[r2SCAN+rVV10] Hg2InBi5 (space group Cm, monoclinic): mass per unit volume = 10.77 g/cm3, decomposition energy ΔE_d (compound minus competing phases) = 106 meV atom⁻¹, cohesive energy = 2.01 eV per atom, density of states at the Fermi energy = 0.37 per eV per atom
[r2SCAN] ThTaN3 (space group Pnma, orthorhombic): mass per unit volume = 11.54 g/cm3, decomposition energy ΔE_d (compound minus competing phases) = -174 meV atom⁻¹, cohesive energy = 7.36 eV per atom